DFT-r2SCAN predicts that AlAu8Mn2 [C2/m] has an electrons per atom (filled shells, Mn 3d) of 5.5, a band centre from the Fermi level (filled shells, Mn 3d) of -3.58 eV, an electrons per atom (filled shells, Au 5d) of 9.7, a band centre from the Fermi level (filled shells, Au 5d) of -4.85 eV, an electrons per atom (filled shells, Al 3p) of 2.5 and a band centre from the Fermi level (filled shells, Al 3p) of -4.53 eV.
DFT-r2SCAN predicts that MgAg2In2 [Pmmn] has an electrons per atom (filled shells, Ag 4d) of 9.8, a band centre from the Fermi level (filled shells, Ag 4d) of -5.55 eV, an electrons per atom (filled shells, In 5s) of 1.3, a band centre from the Fermi level (filled shells, In 5s) of -5.69 eV, an electrons per atom (filled shells, In 5p) of 2.5 and a band centre from the Fermi level (filled shells, In 5p) of -2.91 eV.
r2SCAN+rVV10 gives Ba6TeS4 [Cmcm] an electrons per atom (filled shells, Ba 5p) of 6.0, a band centre from the Fermi level (filled shells, Ba 5p) of -14.60 eV, an electrons per atom (filled shells, Te 5s) of 1.9, a band centre from the Fermi level (filled shells, Te 5s) of -11.86 eV, an electrons per atom (filled shells, Te 5p) of 5.4 and a band centre from the Fermi level (filled shells, Te 5p) of -3.60 eV.
DFT-r2SCAN predicts that GeHfSc3Si7 [Pmm2] has an electrons per atom (filled shells, Ge 4p) of 2.9, a band centre from the Fermi level (filled shells, Ge 4p) of -3.24 eV, an electrons per atom (filled shells, Si 3p) of 2.8 and a band centre from the Fermi level (filled shells, Si 3p) of -3.42 eV.
r2SCAN+U predicts that K3O4Pu [Cmmm] has an electrons per atom (filled shells, O 2p) of 4.8 and a band centre from the valence band top (filled shells, O 2p) of -2.23 eV.
r2SCAN+rVV10 gives As2Cs5Pt [P63/mmc] an electrons per atom (filled shells, Cs 5p) of 5.9, a band centre from the Fermi level (filled shells, Cs 5p) of -10.36 eV, an electrons per atom (filled shells, Pt 5d) of 9.2, a band centre from the Fermi level (filled shells, Pt 5d) of -2.42 eV, an electrons per atom (filled shells, As 4s) of 1.8 and a band centre from the Fermi level (filled shells, As 4s) of -9.88 eV.
r2SCAN+rVV10 predicts that DyHoNBr3 [C2/m] has an electrons per atom (filled shells, Br 4p) of 5.3 and a band centre from the valence band top (filled shells, Br 4p) of -2.65 eV.
r2SCAN+rVV10 predicts that Ba4Pt2Bi5 [P2/m] has an electrons per atom (filled shells, Bi 6p) of 3.9 and a band centre from the Fermi level (filled shells, Bi 6p) of -2.19 eV.
r2SCAN+U gives BaMnO2 [Pnma] an electrons per atom (filled shells, Ba 5p) of 5.9, a band centre from the valence band top (filled shells, Ba 5p) of -12.03 eV, an electrons per atom (filled shells, Mn 3d) of 5.2, a band centre from the valence band top (filled shells, Mn 3d) of -2.88 eV, an electrons per atom (filled shells, O 2p) of 5.3 and a band centre from the valence band top (filled shells, O 2p) of -2.90 eV.
r2SCAN+rVV10 predicts that Na2ScNpTe4 [P2/m] has an electrons per atom (filled shells, Sc 3d) of 1.6, a band centre from the valence band top (filled shells, Sc 3d) of -2.40 eV, an electrons per atom (filled shells, Np 6d) of 2.0, an electrons per atom (filled shells, Np 5f) of 4.2, a band centre from the valence band top (filled shells, Np 5f) of -0.56 eV and an electrons per atom (filled shells, Te 5s) of 1.7.
DFT-r2SCAN predicts that Sc3Cu2Ga4 [C2/m] has an electrons per atom (filled shells, Ga 4p) of 2.6 and a band centre from the Fermi level (filled shells, Ga 4p) of -2.99 eV.
DFT-r2SCAN gives Hf3Ru3Ge2Si [P-62m] an electrons per atom (filled shells, Ge 4p) of 3.1, a band centre from the Fermi level (filled shells, Ge 4p) of -3.83 eV, an electrons per atom (filled shells, Si 3p) of 2.7 and a band centre from the Fermi level (filled shells, Si 3p) of -4.50 eV.
DFT-r2SCAN gives H2LiNSr2 [Pnma] an electrons per atom (filled shells, N 2p) of 4.9, a band centre from the valence band top (filled shells, N 2p) of -0.32 eV, an electrons per atom (filled shells, H 1s) of 1.6 and a band centre from the valence band top (filled shells, H 1s) of -2.80 eV.
DFT-r2SCAN predicts that Ru7Sb6Yb4 [Im-3m] has an electrons per atom (filled shells, Yb 5d) of 2.1, an electrons per atom (filled shells, Yb 4f) of 13.5, a band centre from the Fermi level (filled shells, Yb 4f) of -0.81 eV, an electrons per atom (filled shells, Ru 4d) of 7.5, a band centre from the Fermi level (filled shells, Ru 4d) of -2.00 eV and an electrons per atom (filled shells, Sb 5s) of 1.3.
r2SCAN+rVV10 gives CdHgS2 [Pna21] an electrons per atom (filled shells, Hg 5d) of 10, a band centre from the valence band top (filled shells, Hg 5d) of -6.24 eV, an electrons per atom (filled shells, Cd 4d) of 10, a band centre from the valence band top (filled shells, Cd 4d) of -7.85 eV, an electrons per atom (filled shells, S 3p) of 5.1 and a band centre from the valence band top (filled shells, S 3p) of -2.37 eV.
DFT-r2SCAN predicts that In2Pd3Y [P-3m1] has an electrons per atom (filled shells, Y 4d) of 2.0, a band centre from the Fermi level (filled shells, Y 4d) of -2.87 eV, an electrons per atom (filled shells, Pd 4d) of 9.3, a band centre from the Fermi level (filled shells, Pd 4d) of -3.26 eV, an electrons per atom (filled shells, In 5s) of 1.1 and a band centre from the Fermi level (filled shells, In 5s) of -6.28 eV.